Computed values

Sr2Pd6Cu [R-3m]
functional: r²SCAN
unit cell volume (hexagonal axes): 508.4 Å³
number of atoms in the cell: 27

RbTlTe [P31m]
functional: r2SCAN+rVV10
unit cell volume: 349.1 Å³
number of atoms in the cell: 9

Zn2SnO4 [I-42m]
functional: GGA-PBEsol
conventional cell volume (14 atoms): 199.0 Å³

SrSiAs₂ [I-42d, No. 122]
functional: HSE06+D3
unit cell volume (16 atoms): 381.6 Å³

Bi₂Hg₃ [Pn-3m, No. 224]
functional: DFT-LDA
cell volume: 323.6 Å³
number of atoms in the cell: 10

Mg₄Ag₃KP₄O₁₆ [P6₃, No. 173]
functional: r²SCAN
volume of the unit cell (Z = 2): 738.6 Å³
volume per atom: 13.19 Å³

Zn₃Hg₂S₂Te₃ [R3m, No. 160]
functional: N12
cell volume (hexagonal axes): 815.9 Å³
number of formula units Z: 3

Sb2Al3P4As [R3m]
functional: MACE-MPA-0 (machine-learned potential)
unit-cell volume (hexagonal axes): 757.9 Å³
number of formula units Z: 3

SnCdCuK₂Rb₂As [Pmma, No. 51]
functional: r²SCAN
unit cell volume: 566.7 Å³
number of formula units Z: 2

naquite (FeSi)
functional: GGA-PBE
unit cell volume: 88.96 Å³
number of formula units Z: 4

PdCuNiSn [Pmm2]
functional: PET-OMat-S (machine-learned potential)
conventional cell volume: 117.3 Å³
number of formula units Z: 2

α-TiNI [Pmmn, No. 59]
functional: rev-vdW-DF2
cell volume V (Z = 2): 125.0 Å³
volume per atom: 20.84 Å³

SnAg₂SeTe₂ [Cmc2₁, No. 36]
functional: r²SCAN
unit cell volume (24 atoms): 759.1 Å³
volume per atom: 31.63 Å³

wurtzite GaP [P63mc]
functional: DFT-LDA
conventional cell volume: 80.26 Å³
number of atoms in the cell: 4

W₄YCaBa₄N₁₂ [Cmmm, No. 65]
functional: r²SCAN
unit cell volume: 669.2 Å³
number of formula units Z: 2
volume per atom: 15.21 Å³

InTe [Immm]
functional: SG4
unit-cell volume (Z = 4): 229.5 Å³